Calculated properties

Bi2SnS4 [C2/m] | r2SCAN+rVV10 | nearest-neighbour bond length d(Bi–S): 2.70 angstrom | nearest-neighbour bond length d(Sn–S): 2.81 angstrom
Ti2MnCoRh2Ga2 [P-4m2], (001) surface, ending in MnRh over TiGa | r2SCAN | work function Φ: 4.07 eV
RbAuBr3 [C2/m] | r2SCAN+rVV10 | electron DOS effective mass: 0.99 m_e | effective density of states in the conduction band at 300 K: 2.5e+19 cm⁻³ | ΔE to next CB: 3.05 eV | mh*: 0.32 m_e | density of states effective mass of holes: 0.76 m_e | Nv at 300 K: 1.7e+19 cm⁻³
AmS2 [P21/c] | r2SCAN | S–S nearest-neighbor distance: 2.11 angstrom | nearest-neighbour bond length d(Am–S): 2.82 angstrom
Y3Ru2Ge4 [C2/m] | r2SCAN | CIELAB lightness: 73 | CIELAB a*: 0.00 | CIELAB b*: 1 | metric chroma C*ab: 1
BaCu5AuP2 [P4/mmm] | r2SCAN | Im ε_inter at ħω = 0.5 eV: 9.9 | Im ε_inter at ħω = 0.75 eV: 8.8 | Im ε_inter at ħω = 1 eV: 17 | Im ε_inter at ħω = 1.25 eV: 20 | Im ε_inter at ħω = 1.5 eV: 16 | Im ε_inter at ħω = 2 eV: 15
Ga4SiO4 [I-4] | SevenNet-l3i5 (machine-learned potential) | lowest Γ-point phonon frequency excluding acoustic modes (imaginary reported as negative): 105.8 cm⁻¹
amorphous Si81B14Ca5 oxynitride with 25% N | r2SCAN with HSE06's shift (remark: a learned potential made the glass) | calculated Tauc-plot optical bandgap: 5.63 eV | refractive index at a wavelength of 633 nm: 1.608
Fm-3m ZrO2(110) on P2/c GdTaO4(001) | r2SCAN+rVV10 | ideal work of separation (W_sep): 1.98 J m⁻² | shortest distance across the interface: 1.92 angstrom | interface dipole potential: -1.07 eV
BaB2S3O13 [Pnma], 300 K | r2SCAN | thermal-conductivity-weighted median phonon group velocity: 2.0 km s⁻¹
TiTaSe [P4/nmm] | r2SCAN+rVV10 | lattice strain on going from bulk to free-standing monolayer: -0.2 % | interlayer distance in the bulk crystal: 9.88 angstrom | d_min (interlayer, atom to atom): 3.72 angstrom
TlAgF2 [Amm2] | r2SCAN | E above hull: 52 meV/atom | cohesive energy: 3.18 eV per atom | crystal density: 8.65 g cm⁻³ | formation energy per atom including spin-orbit coupling: -1.467 eV per atom
LiIn2VCl5 [Cmc21] | r2SCAN+U+rVV10 shifted to the HSE06 gap | calculated energy difference ΔE (absorption onset minus band gap): 0.05 eV | direct absorption onset at α = 10 μm⁻¹: 4.08 eV | α at 589 nm (direct transitions only): 0.00 per μm | ideal PCE at 0.5 μm absorber thickness (direct transitions only): 15.0 %
Ti2InGa [P4/mmm] | vdW-DF2 | average volume per atom: 18.7 Å3/atom
CH4 [C2/c] | HSE06+D3 | calculated min. direct gap: 9.365 eV
InMoO4F [C2/m] | HSE06 | unit-cell parameter a: 9.218 angstrom | unit-cell parameter b: 7.093 angstrom | length of lattice vector c: 8.765 angstrom
h-BN [P63/mmc], Mg on B's site next to Mg on B's site | HSE06 (remark: Mg_B–Mg_B can rearrange into a lower defect) | binding energy Eb (energy cost of separating the pair) for (Mg_B-Mg_B)^{0} from Mg_B^{0} + Mg_B^{0}: 2.84 eV | binding energy Eb (energy cost of separating the pair) for (Mg_B-Mg_B)^{-2} from Mg_B^{-1} + Mg_B^{-1}: 0.55 eV
Ca2Zn3Al6 [P-62m] | r2SCAN | Im ε_inter at ħω = 0.5 eV: 30 | Im ε_inter at ħω = 0.75 eV: 34 | Im ε_inter at ħω = 1 eV: 25 | Im ε_inter at ħω = 1.25 eV: 22 | Im ε_inter at ħω = 1.5 eV: 22 | Im ε_inter at ħω = 2 eV: 39
Y3BiO6 [R-3] | r2SCAN | E above hull: 90 meV/atom | cohesive energy: 6.31 eV per atom | crystal density: 6.11 g cm⁻³ | formation energy per atom including spin-orbit coupling: -3.095 eV per atom
a-WO3, Ag interstitial defect (Ag_i), site-averaged | HSE06 (remark: this method failed its lab check; a learned potential made the glass) | (+2/+1) defect level above the top of the valence band: 1.05 eV | (+2/+1) defect level below the bottom of the conduction band: 2.72 eV
RhZn4 [I4/m] | r2SCAN | modulus of rigidity (G): 44 GPa | Young's modulus E: 120 GPa
Ba2ICl3 [P-4m2] | r2SCAN+rVV10 | electron DOS effective mass: 1.8 m_e | effective density of states in the conduction band at 300 K: 6e+19 cm⁻³ | ΔE to next CB: 0.00 eV | mh*: 1.3 m_e | density of states effective mass of holes: 5.3 m_e | Nv at 300 K: 3e+20 cm⁻³
UGeS [P4/nmm], (100) slab, top layer UGeS, then UGeS | r2SCAN | on-site magnetic moment μ of the outermost U atoms: 2.34 μ_B
Rb4US5 [I4/m] | r2SCAN+rVV10 | average volume per atom: 38.3 Å3/atom
Ba4LuPt3O12 [C2/m] | r2SCAN | Fermi-level density of states: 0.40 per eV per atom
Co3InN [Pm-3m] | HSE06 | total magnetic moment per atom: 0.63 Bohr magnetons per atom
In4As2NP [Cm], P = 1 GPa | PBEsol | average volume per atom: 23.5 Å3/atom
HfNb4Ir5 [P4/mmm] | r2SCAN | elastic stiffness C11: 420 GPa | elastic stiffness C12: 147 GPa | elastic stiffness C13: 199 GPa | elastic stiffness C33: 451 GPa | elastic stiffness C44: 115 GPa | elastic stiffness C66: 52.2 GPa
CeTl2Sn [P4/mmm] | r2SCAN | Im ε_inter at ħω = 3 eV: 11 | Im ε_inter at ħω = 5 eV: 5.9
LiZrSe2 [P-3m1] | r2SCAN | ε1 at 633 nm: 7.3 | ε2 at 633 nm: 1.6
Bi2MgMnO6 [P21/c] | r2SCAN+U | modulus of rigidity (G): 71.2 GPa | Young's modulus E: 178 GPa | Poisson ratio: 0.25 | crystal density: 8.44 g cm⁻³ | K: 104 GPa | elastic anisotropy (universal index): 0.96
Rb3Ag2HgBr9 [P-3m1] | r2SCAN+rVV10 | ΔEf: -1.06 eV per atom